First-principles data

With vdW-DF-cx, we obtain for a sheet of Ga2TeSe (remark: doubtful) a conduction band minimum below the vacuum level of 4.1 eV.
Calculations on tetragonal Ga₂Al₃Bi₅ (I4̄m2) with HSE06 yield a calculated electronic band gap of 0.0 eV.
Calculations on a zirconium vacancy (VZr) in monoclinic ZrS₃ (zirconium trisulphide) (P2₁/m) with r2SCAN+rVV10 with HSE06 band edges (remark: further charges may be stable) yield a (+/0) CTL above the VBM of 0.35 eV, a (+/0) CTL below the CBM of 1.63 eV, a (0/−) CTL above the VBM of 0.92 eV, a (0/−) CTL below the CBM of 1.06 eV, a (−/2−) CTL above the VBM of 1.96 eV and a (−/2−) CTL below the CBM of 0.02 eV.
With r2SCAN+rVV10, we obtain for rhombohedral Hg₃HfO₂F₆ (R3̄m) a compression modulus of 72 GPa.
Calculations on orthorhombic Rb₅YO₄ (Pmmn) with r2SCAN+rVV10 shifted to the HSE06 gap yield a refractive index along the a axis at 589 nm of 1.74, a refractive index along the b axis at 589 nm of 1.74 and a nc(589 nm) of 1.72.
Calculations on the tetragonal BaCu₂O₂ (001) surface (I4₁/amd) with PBEsol yield a specific surface energy of 0.7 J/m^2.
Calculations on Lu2In2S (R-3m) with HISS yield a density of electronic states g(E) within roughly 0.2 eV on either side of the Fermi level of 0.430 states/eV per atom.
Calculations on monoclinic Ge₂SiSe₆ (C2/c) with r2SCAN+rVV10 yield a Vzz at the Ge nucleus of -2.66 ×10²¹ V/m², an asymmetry parameter η of the Ge EFG tensor of 0.66, an abs(CQ) for Ge of 12.6 MHz, a highest-frequency Ge NQR line of 2.03 MHz, a Vzz at the Si nucleus of -1.02 ×10²¹ V/m² and an asymmetry parameter η of the Si EFG tensor of 0.22.